DFT results

We ran DFT-r2SCAN on Ti₄ON (I4₁md) and found that its energy above the hull (EAH) is 23 meV per atom, its E_coh per atom is 6.09 eV atom⁻¹, its N(EF) is 0.44 per eV per atom, its γ_band is 6.24 mJ/(mol K²) and its volumetric mass density is 5.01 g/cm³.
When Mn2GeC (P63/mmc) is calculated with DFT-r2SCAN, the energy above the hull (EAH) is 69 meV per atom, the E_coh per atom is 4.56 eV atom⁻¹, the N(EF) is 0.12 per eV per atom, the γ_band is 1.12 mJ/(mol K²) and the volumetric mass density is 7.20 g/cm³.
When CaMg₂BiAs (P3m1) is calculated with r2SCAN+rVV10, the constant-volume heat capacity (Cv, 50 K) is 39.0 J/(mol K), the constant-volume heat capacity (Cv, 100 K) is 80.0 J/(mol K), the constant-volume heat capacity (Cv, 200 K) is 109.5 J/(mol K), the constant-volume heat capacity (Cv, 298 K) is 117.5 J/(mol K), the constant-volume heat capacity (Cv, 600 K) is 123.0 J/(mol K) and the constant-volume heat capacity (Cv, 1000 K) is 124.0 J/(mol K).
When tetragonal lead(II) tellurite (PbTeO3) is calculated with DFT-r2SCAN, the constant-volume heat capacity (Cv, 50 K) is 36.5 J/(mol K), the constant-volume heat capacity (Cv, 100 K) is 63.0 J/(mol K), the constant-volume heat capacity (Cv, 200 K) is 90.0 J/(mol K), the constant-volume heat capacity (Cv, 298 K) is 103.5 J/(mol K), the constant-volume heat capacity (Cv, 600 K) is 118.0 J/(mol K) and the constant-volume heat capacity (Cv, 1000 K) is 122.0 J/(mol K).
When CuBi with In on 2 of 12 Bi sites is calculated with DFT-r2SCAN, the relative volume of formation is -5.30 %, the formation enthalpy ΔHf is 0.0877 eV/atom and the decomposition energy (compound minus competing phases) is 0.098 eV/atom.
We ran DFT-r2SCAN on AuSe (C2/c) and found that its energy above the hull (EAH) is 33 meV per atom, its E_coh per atom is 3.07 eV atom⁻¹, its N(EF) is 0.26 per eV per atom, its γ_band is 1.22 mJ/(mol K²), its volumetric mass density is 10.03 g/cm³ and its formation energy per atom including spin-orbit coupling is -0.092 eV atom⁻¹. Experiment gives AuSe (β, C2/m) a formation enthalpy of -3.9 kJ/mol (298 K).
When PtSn₅Se₄ (I4/mmm) is calculated with r2SCAN+rVV10, the energy above the hull (EAH) is 107 meV per atom, the E_coh per atom is 3.82 eV atom⁻¹, the N(EF) is 0.24 per eV per atom, the γ_band is 5.8 mJ/(mol K²), the volumetric mass density is 7.39 g/cm³ and the formation energy per atom including spin-orbit coupling is -0.383 eV atom⁻¹.
When BaZn₂(PO₄)₂ (P2₁/c) is calculated with DFT-r2SCAN, the constant-volume heat capacity (Cv, 50 K) is 55 J/(mol K), the constant-volume heat capacity (Cv, 100 K) is 110 J/(mol K), the constant-volume heat capacity (Cv, 200 K) is 179 J/(mol K), the constant-volume heat capacity (Cv, 298 K) is 222 J/(mol K), the constant-volume heat capacity (Cv, 600 K) is 285 J/(mol K) and the constant-volume heat capacity (Cv, 1000 K) is 308 J/(mol K).
We ran DFT-r2SCAN on FeNi₃ (Imm2) and found that its energy above the hull (EAH) is 102 meV per atom, its E_coh per atom is 4.68 eV atom⁻¹, its N(EF) is 1.05 per eV per atom, its γ_band is 9.92 mJ/(mol K²) and its volumetric mass density is 8.87 g/cm³.
When NiCo₄Ge₂ (R-3m) (biaxial ε∥ = -0.75%, (0001) plane) is calculated with PBEsol+DMFT, the Sommerfeld parameter γ is 34.636 mJ/(mol K²).
When Pb₂TeSe (R-3m) (element: Te) is calculated with PBEsol, harmonic, the top-to-bottom frequency ratio of the lowest-lying gap in the PBEsol phonon spectrum (1 when there is no gap) is 1, the zero-point vibrational energy calculated with PBEsol is 14.0 meV per atom, the vibrational entropy at 298 K (PBEsol) is 210.4 J/(mol K), the phonon band centre of the Te sublattice (DFT-PBEsol) is 87 cm^-1, the PBEsol average force constant of tellurium is 61 N/m and the 1D u_rms (Te, 0 K, PBEsol) is 0.0415 Å.
When Na₂UTeO₇ (Ama2) is calculated with DFT-r2SCAN, the constant-volume heat capacity (Cv, 50 K) is 42 J/(mol K), the constant-volume heat capacity (Cv, 100 K) is 102 J/(mol K), the constant-volume heat capacity (Cv, 200 K) is 177 J/(mol K), the constant-volume heat capacity (Cv, 298 K) is 214 J/(mol K), the constant-volume heat capacity (Cv, 600 K) is 255 J/(mol K) and the constant-volume heat capacity (Cv, 1000 K) is 267 J/(mol K).
We ran DFT-r2SCAN on ZrCu6Zn6 (Immm) and found that its energy above the hull (EAH) is 12 meV per atom, its E_coh per atom is 3.07 eV atom⁻¹, its N(EF) is 0.44 per eV per atom, its γ_band is 13.4 mJ/(mol K²) and its volumetric mass density is 8.23 g/cm³.
We ran r2SCAN+U on double perovskite Sr₂ErMoO₆ and found that its S_vib(50 K) is 19 J/(mol K), its S_vib(100 K) is 68 J/(mol K), its S_vib(200 K) is 163 J/(mol K), its S_vib(298 K) is 239 J/(mol K), its S_vib(600 K) is 395 J/(mol K) and its S_vib(1000 K) is 518 J/(mol K).
We ran DFT-r2SCAN on Ba₂Ag₂Au (C2/m) and found that its energy above the hull (EAH) is 31 meV per atom, its E_coh per atom is 3.11 eV atom⁻¹, its N(EF) is 0.58 per eV per atom, its γ_band is 6.90 mJ/(mol K²), its volumetric mass density is 7.11 g/cm³ and its formation energy per atom including spin-orbit coupling is -0.456 eV atom⁻¹.
We ran PBEsol+DMFT at 600 K with a fixed double counting on Ti₃Si (I-4) (double counting: fixed, bands: pbesol, kelvin: 600) and found that its magnetic-ion contribution to the states at the poorer edge of the DMFT gap (0 if there is no gap or a wide band sets it) is 0.00 % and its electronic heat capacity coefficient by DMFT is 14.8 mJ/(mol K²).